First-principles data

Calculations on SrPdN in P42/mmc with r2SCAN yield a cell volume of 112.3 Å³ and a number of formula units Z of 2.
Calculations on orthorhombic V2CuGa in Ama2 with MACE-MPA-0 (machine-learned potential) yield a cell volume of 213.9 Å³ and a number of atoms in the cell of 16.
With PBEsol, we obtain for monoclinic Bi4SeS5 in P2_1/m a cell volume of 495.2 Å³ and a number of formula units Z of 2.
With r2SCAN, we obtain for cubic BaSrPtAg in F-43m a volume of the conventional unit cell of 455.0 Å³ and a number of formula units Z of 4.
Calculations on monoclinic Ba2ThBe2As4 in C2/m with r2SCAN+rVV10 yield a volume of the unit cell (18 atoms) of 454.9 Å³.
With PBEsol, we obtain for tetragonal TiGeSb in P4/nmm a volume of the unit cell (6 atoms) of 109.8 Å³ and a volume per atom of 18.30 Å³.
Calculations on V2MoO8 in Cm with PBEsol yield a cell volume of 287.3 Å³ and a number of atoms in the cell of 22.
With vdW-DF-C09, we obtain for Ti5Ir3 in P4/mmm a unit cell volume of 119.4 Å³, a number of formula units Z of 1 and a volume per atom of 14.93 Å³.
Calculations on cubic Mg3CdS4 in P-43m with r2SCAN yield a cell volume V (8 atoms) of 186.6 Å³ and a volume per atom of 23.32 Å³.
Calculations on tetragonal SrYSe2F in P4/nmm with r2SCAN yield a cell volume V (Z = 2) of 242.9 Å³ and a volume per atom of 24.29 Å³.
With r2SCAN, we obtain for NiAs-type PtSn in P63/mmc a conventional cell volume of 81.16 Å³ and a number of formula units Z of 2.
Calculations on rock-salt indium(II) selenide in Fm-3m with MACE-MPA-0 (machine-learned potential) yield a unit cell volume of 211.8 Å³ and a number of atoms in the cell of 8.
With GFN1-xTB (tight binding), we obtain for trigonal ZrW4Se10 in P-3m1 a unit cell volume of 287.7 Å³ and a number of atoms in the cell of 15.
Calculations on tetragonal GeSiO4 in I4_1md with r2SCAN+rVV10 yield a volume of the unit cell (24 atoms) of 203.9 Å³ and a volume per atom of 8.494 Å³.
Calculations on NiSc in Pm-3m with rSCAN yield a cell volume V (Z = 1) of 31.15 Å³ and a volume per atom of 15.58 Å³.
With r2SCAN+rVV10, we obtain for tetragonal mercury(II) telluride in P4_2/mnm a unit cell volume (Z = 4) of 293.6 Å³.
With PBEsol, we obtain for tetragonal MgBeSn2P4 in I-4 a conventional cell volume of 352.3 Å³, a number of formula units Z of 2 and a volume per atom of 22.02 Å³.
With r2SCAN, we obtain for monoclinic CaMnTiN3 in C2/m a volume of the unit cell (24 atoms) of 277.4 Å³.
With r2SCAN, we obtain for rhombohedral AcCu2Al in R-3m a cell volume V (hexagonal axes) of 254.0 Å³, a number of formula units Z of 3 and a volume per atom of 21.17 Å³.
With r2SCAN, we obtain for La2NiGa3 in P6/mmm a unit-cell volume (Z = 2) of 274.3 Å³ and a volume per atom of 22.86 Å³.
With LDA, we obtain for trigonal iron dibromide in P-3m1 a conventional cell volume of 66.09 Å³ and a number of formula units Z of 1.
Calculations on rhombohedral FeSn(BO3)2 in R-3 with r2SCAN yield a unit cell volume (hexagonal axes, Z = 3) of 294.3 Å³.
With PBEsol, we obtain for AgAlO2 in I-42d a cell volume V (16 atoms) of 200.5 Å³.
With r2SCAN, we obtain for orthorhombic Cs2MnV2O6Br2 in Cmm2 a unit cell volume of 580.3 Å³ and a number of formula units Z of 2.